Calculated properties

Within r2SCAN+rVV10, Pnma CaH2(001) on C2/m As2Te3(001) is found to have a work per unit area to separate the interface into two free surfaces of 0.46 J/m^2, a shortest distance across the interface of 1.63 Å and a potential step due to the interface dipole of -0.84 eV.

Within r2SCAN+rVV10 with HSE06 band edges, a substitutional Nb impurity at the Hf site in rhombohedral ordered Hf$_{0.75}$Zr$_{0.25}$S$_{2}$ in R$\bar{3}$m (in the growth limit that most favours this defect) is found to have an E$_{form}$ (E$_{F}$ at midgap) of 0.52 eV.

Within r2SCAN, Ce2InGe2 in P4/mbm is found to have a ⟨q$_{Bader}$⟩(Ce) of 1.35 e, a ⟨q$_{Bader}$⟩(In) of -0.37 e and a ⟨q$_{Bader}$⟩(Ge) of -1.17 e.

the Hf$_{3}$Si$_{2}$–diamond(110) interface was studied in r2SCAN, where its interface energy E$_{int}$ equals 3.87 J/m^2.

hexagonal Zn$_{4}$InGaO$_{7}$ in P6$_{3}$/mmc was studied in r2SCAN, where its shear modulus equals 53.0 GPa, its Young modulus equals 144 GPa, its transverse contraction ratio equals 0.35, its mass density equals 6.06 g cm⁻³, its bulk modulus under hydrostatic loading equals 164 GPa and its universal anisotropy equals 0.15.

Holes in SO3 in P21/c was studied in HSE06 + spin-orbit coupling, where its S at carrier concentration 1e+18 cm⁻³ and T = 300 K equals 682 μV K⁻¹, its S at carrier concentration 1e+19 cm⁻³ and T = 300 K equals 484 μV K⁻¹, its S at carrier concentration 1e+20 cm⁻³ and T = 300 K equals 290 μV K⁻¹ and its S at carrier concentration 1e+21 cm⁻³ and T = 300 K equals 119 μV K⁻¹.

Within r2SCAN, tetragonal Ti$_{3}$Cu$_{4}$Si$_{6}$ in I4/mmm is found to have an ε$_{2}$ at 3 eV excluding the intraband (Drude) term of 17 and an ε$_{2}$ at 5 eV excluding the intraband (Drude) term of 12.

Within r2SCAN, orthorhombic Ni$_{3}$Si$_{2}$ in Pnma is found to have a mean Ni Bader volume of 11.1 Å^3 and a mean Si Bader volume of 12.2 Å^3.

Within r2SCAN, orthorhombic Ca$_{3}$Ga$_{2}$ in Immm is found to have a ⟨q$_{Bader}$⟩(Ca) of 1.26 e and a ⟨q$_{Bader}$⟩(Ga) of -1.89 e.

Within r2SCAN, Au2RhIn in I-4m2 is found to have a CIE L* of 76, a CIELAB a* (+ red, − green) of 0.00, a b* value of 4 and a chroma C* of 4.

monoclinic Cs$_{3}$Nb$_{2}$S$_{11}$ in P2$_{1}$/c was studied in r2SCAN+rVV10, where its formation enthalpy equals -1.04 eV per atom.

tetragonal Ti$_{3}$VCo$_{2}$ in P4/mmm was studied in r2SCAN, where its mass density equals 6.18 g cm⁻³.

rhombohedral BiMg$_{2}$InO$_{6}$ in R3 was studied in r2SCAN, where its hole polaron binding energy (Fröhlich model) equals 246 meV and its electron polaron binding energy (Fröhlich model) equals 77 meV.

C16 Zr$_{2}$Ni in I4/mcm was studied in r2SCAN, where its real part of the dielectric function at 633 nm equals -10 and its absorptive part ε$_{2}$ of the complex permittivity for 633 nm light equals 22.

monoclinic CsCuGeF$_{6}$ in C2 was studied in HSE06, where its computed energy gap equals 3.64 eV.

Within r2SCAN, tetragonal NiZnAl$_{4}$ in P4/mmm is found to have a mass density of 4.01 g cm⁻³, an energy above the convex hull of competing phases of 9 meV/atom, a cohesive energy of 3.68 eV per atom and a total density of states (TDOS) at E$_{F}$ of 0.29 per eV per atom.

monoclinic Na$_{3}$LaPa$_{2}$Te$_{6}$ in C2/m was studied in HSE06, where its computed energy gap equals 0.00 eV.

monoclinic C$_{14}$H$_{12}$Br$_{2}$CoO$_{6}$ in C2/c was studied in r2SCAN+rVV10, where its conduction-band effective mass along b equals 2.2 m₀ and its effective mass m$_{n}$* for electrons 2° away from the a axis equals 4.9 m₀.

Within r2SCAN, monoclinic Ta$_{5}$Ru$_{6}$In in P2/m is found to have a real part of the dielectric function at 633 nm of 15 and an absorptive part ε$_{2}$ of the complex permittivity for 633 nm light of 25.

Within r2SCAN, Ba7Pd2Ag2 in Imm2 is found to have a total magnetic moment per atom of 0.07 μB/atom.

Lu2Ti2O7 in C2/m was studied in HSE06, where its volume equals 14.2 Å3/atom.

TiSi$_{2}$(010) [Fddd] on α-W(110) was studied in r2SCAN+rVV10, where its work per unit area to separate the interface into two free surfaces equals 4.40 J/m^2, its shortest distance across the interface equals 2.41 Å and its V$_{CPD}$ equals -0.560 eV.

rhombohedral ZnGeF$_{6}$ in R$\bar{3}$ was studied in r2SCAN, where its E above hull equals 0.0 meV/atom, its cohesive energy equals 3.98 eV per atom and its mass density equals 4.44 g cm⁻³.

Within r2SCAN, cubic CeMgNi$_{4}$ in F$\bar{4}$3m is found to have a mean on-site force constant Φ$_{ii}$ of Ce of 131 N/m, a mean on-site force constant Φ$_{ii}$ of Mg of 83 N/m and a mean on-site force constant Φ$_{ii}$ of Ni of 119 N/m.